Calculated properties

formula; space group; functional; result
K₂CuMgBr₅; No. 36; r²SCAN+rVV10; "dNN(Cu–Br) 2.35 Å; dNN(Mg–Br) 2.61 Å; dNN(K–Br) 3.17 Å"
Lu₂SiAt₂; No. 166; r²SCAN+rVV10; "dNN(Lu–Si) 2.81 Å; dNN(Lu–At) 3.18 Å"
Sc₃NiIr₂; No. 65; r2SCAN meta-GGA; "dNN(Sc–Ni) 2.75 Å; dNN(Sc–Ir) 2.76 Å"
Gd2WO6; P212121; r2SCAN meta-GGA; "dNN(W–O) 1.85 Å; dNN(Gd–O) 2.26 Å"
Li₃CrH₂O₂; No. 65; r2SCAN meta-GGA; "dNN(Cr–H) 1.78 Å; dNN(Li–O) 1.95 Å"
Sr₃Ca₅Mn₈O₂₁; No. 1; r²SCAN+U; "dNN(Mn–O) 1.84 Å; dNN(Ca–O) 2.26 Å; dNN(Sr–O) 2.45 Å"
LaAuGa; No. 44; r2SCAN meta-GGA; "dNN(Au–Ga) 2.69 Å; dNN(La–Ga) 3.15 Å"
LiCuGa₂S₄; No. 82; r2SCAN meta-GGA; "dNN(Ga–S) 2.29 Å; dNN(Cu–S) 2.31 Å; dNN(Li–S) 2.38 Å"
Rb₂Sc₂US₆; No. 12; r²SCAN+rVV10; "dNN(Sc–S) 2.60 Å; dNN(U–S) 2.70 Å; dNN(Rb–S) 3.27 Å"
6H-perovskite NaBa₃Ru₂O₉; -; r2SCAN meta-GGA; "dNN(Ru–O) 1.84 Å; dNN(Na–O) 2.22 Å; dNN(Ba–O) 2.93 Å"
C₁₂H₁₁Br₄NO₂; No. 4; r²SCAN+rVV10; "dNN(C–H) 1.09 Å; dNN(C–N) 1.16 Å; dNN(C–O) 1.42 Å; shortest C–C distance 1.44 Å; dNN(C–Br) 1.91 Å"
TaMoO₄; No. 109; r²SCAN+U; "dNN(Mo–O) 1.96 Å; dNN(Ta–O) 1.97 Å"
Mg₆ZnFeO₈; No. 123; r²SCAN+U; "dNN(Mg–O) 2.07 Å; dNN(Fe–O) 2.11 Å; dNN(Zn–O) 2.11 Å"
Sr₃Pt₈Ga; No. 160; r2SCAN meta-GGA; "dNN(Pt–Ga) 2.65 Å; shortest Pt–Pt distance 2.69 Å; dNN(Sr–Pt) 3.08 Å"
LaPt₉In₂; No. 166; r2SCAN meta-GGA; "shortest Pt–Pt distance 2.62 Å; dNN(Pt–In) 3.07 Å; dNN(La–Pt) 3.13 Å"
La₂NiIr₄Sn₃; No. 115; r2SCAN meta-GGA; "dNN(Ir–Sn) 2.61 Å; dNN(Ni–Ir) 2.61 Å; dNN(La–Ir) 3.31 Å"
Cu₂Fe₃V(PO₄)₆; No. 1; r²SCAN+U; "dNN(P–O) 1.50 Å; dNN(V–O) 1.79 Å; dNN(Fe–O) 1.90 Å; dNN(Cu–O) 2.00 Å"
alpha-Ga4GeO8; C2/m; r2SCAN meta-GGA; "dNN(Ga–O) 1.82 Å; dNN(Ge–O) 1.84 Å"
Sr₂MgPt₃Ga₄; No. 115; r2SCAN meta-GGA; "dNN(Pt–Ga) 2.54 Å; dNN(Mg–Ga) 2.66 Å; dNN(Sr–Pt) 3.31 Å"
NaCaUCl₆; No. 163; r²SCAN+U; "dNN(Ca–Cl) 2.74 Å; dNN(U–Cl) 2.78 Å; dNN(Na–Cl) 2.89 Å"
Ca₂AgAl₂; No. 12; r2SCAN meta-GGA; "shortest Al–Al distance 2.61 Å; dNN(Ag–Al) 2.66 Å; dNN(Ca–Ag) 3.19 Å; dNN(Ca–Al) 3.19 Å"
Sr3Ni4Ir2As6; Immm; r2SCAN meta-GGA; "dNN(Ni–As) 2.29 Å; dNN(Ir–As) 2.43 Å; dNN(Sr–As) 3.25 Å; dNN(Sr–Ni) 3.31 Å"
MoMnRhSi; No. 216; r2SCAN meta-GGA; "dNN(Mn–Rh) 2.59 Å; dNN(Mo–Mn) 2.59 Å; dNN(Mo–Si) 2.59 Å"
YbIF; No. 189; r²SCAN+rVV10; "dNN(Yb–F) 2.17 Å; dNN(Yb–I) 3.02 Å"
SrCuGa; No. 198; r2SCAN meta-GGA; "dNN(Cu–Ga) 2.37 Å; dNN(Sr–Cu) 3.12 Å"
V₂MnNiIr₂Al₂; No. 115; r2SCAN meta-GGA; "dNN(Ir–Al) 2.54 Å; dNN(Ni–Al) 2.54 Å; dNN(V–Ir) 2.55 Å; dNN(V–Mn) 2.55 Å"
Sc₂Ta; No. 12; r2SCAN meta-GGA; "shortest Ta–Ta distance 2.70 Å; dNN(Sc–Ta) 2.96 Å; shortest Sc–Sc distance 3.07 Å"
face-centered cubic gold; -; r2SCAN meta-GGA; shortest Au–Au distance 2.92 Å
Ti₃SiC; No. 63; r2SCAN meta-GGA; "dNN(Ti–C) 2.12 Å; dNN(Ti–Si) 2.62 Å"
La₂Pd₃Zn₆; No. 189; r2SCAN meta-GGA; "shortest Zn–Zn distance 2.52 Å; dNN(Pd–Zn) 2.56 Å; dNN(La–Pd) 3.13 Å"
LaAg₅Al₇; No. 44; r2SCAN meta-GGA; "dNN(Ag–Al) 2.64 Å; shortest Al–Al distance 2.65 Å; shortest Ag–Ag distance 2.73 Å; dNN(La–Al) 3.24 Å"
Sr₂Pd₄GaSb₃; No. 115; r2SCAN meta-GGA; "dNN(Pd–Ga) 2.63 Å; dNN(Pd–Sb) 2.63 Å; dNN(Sr–Sb) 3.47 Å"